First-principles data

In experiments on CaSiO3 (pseudowollastonite (α)), the refractive index is 1.61 (at 589 nm, in the basal plane). According to r²SCAN shifted to the HSE06 gap, monocalcium silicate [P21/m, No. 11] has a b-axis refractive index at 589 nm of 1.64, a RI at 589 nm (vibration direction 15° from a) of 1.65 and a refractive index (589 nm, 22° from c) of 1.66.
According to r²SCAN + spin-orbit coupling, Ag2CdSnSe2S2 [Fmm2] (remark: The undoped crystal's own electrons and holes change the coefficient by 10 μV/K or more up to 10¹⁹ per cm³ at 600 K and up to 10²⁰ at 900 K, and the second set's often at heavier doping and lower temperature too. Those values, of which some even have their sign reversed, hang on the gap, and on giving electrons and holes the same relaxation time. r2SCAN usually makes a gap too narrow. HSE06 gives these bands a gap of 0.91 eV) has an intrinsic σ/τ along c at 300 K of 0.0016 ×10¹⁸ per Ω m s, an intrinsic σ/τ along c at 600 K of 0.13 ×10¹⁸ per Ω m s and an intrinsic σ/τ along c at 900 K of 0.69 ×10¹⁸ per Ω m s.
According to r²SCAN+rVV10, the (12-1) facet of CuAl3Te5 [P1, No. 1] (remark: may be polar) has a surface energy σ of 0.54 J/m^2.
At the r2SCAN level, Sr2RhPd3Sb4 [P-4m2, No. 115] shows a shortest Pd–Sb distance of 2.65 Å, a shortest Rh–Sb distance of 2.66 Å and a shortest Sr–Rh distance of 3.50 Å.